Simulation summary

compound & symmetry & method & 50 K vibrational entropy [J/(mol K)] & 100 K vibrational entropy [J/(mol K)] & 200 K vibrational entropy [J/(mol K)] & 298 K vibrational entropy [J/(mol K)] & 600 K vibrational entropy [J/(mol K)] & 1000 K vibrational entropy [J/(mol K)] & lab value \\
\hline
magnesium metatitanate (MgTiO3) & P$\bar{1}$, #2 & r²SCAN & 4.0 & 16.5 & 49.5 & 81.0 & 153.0 & 213.0 & MgTiO3 (geikielite, rhombohedral, R-3): standard entropy = 17.82 cal/(mol K) (298 K) \\
CaMg$_{6}$NiO$_{8}$ & P4/mmm, #123 & r2SCAN+U & 3 & 34 & 146 & 254 & 496 & 691 & - \\
barium yttrium oxide (BaY2O4) & Cmcm, #63 & r²SCAN & 12.6 & 44.1 & 112.0 & 167.3 & 278.6 & 365.4 & - \\
B1 yttrium monophosphide (YP) & - & r²SCAN & 3.2 & 15.0 & 39.0 & 56.4 & 89.6 & 114.8 & - \\
MgZn$_{3}$(CO$_{3}$)$_{4}$ & R$\bar{3}$, #148 & r²SCAN & 12 & 66 & 194 & 302 & 556 & 778 & - \\
spinel magnesium scandium selenide (MgSc2Se4) & Fd$\bar{3}$m, #227 & r²SCAN & 24.5 & 79.1 & 171.5 & 235.2 & 352.8 & 441.0 & - \\
CoIn$_{3}$ & P4$_{2}$/mnm, #136 & r²SCAN & 26.0 & 67.2 & 126.0 & 163.6 & 232.0 & 282.8 & - \\
thallium gallium diselenide (TlGaSe2) & I4/mcm, #140 & r2SCAN+rVV10 & 42.0 & 85.6 & 144.4 & 182.0 & 250.0 & 300.8 & - \\
BaNiCo$_{3}$O$_{8}$ & R$\bar{3}$m, #166 & r2SCAN+U & 18 & 51 & 131 & 212 & 400 & 556 & - \\
Cu2Ge3O8 & C2/m & r²SCAN & 9 & 43 & 129 & 212 & 400 & 556 & - \\
BaSrAuP & F-43m & r2SCAN+rVV10 & 38.4 & 86.8 & 148.8 & 187.2 & 256.0 & 306.8 & - \\
SrVSi2O6 & C2/c & r2SCAN+U & 8 & 35 & 101 & 161 & 298 & 416 & - \\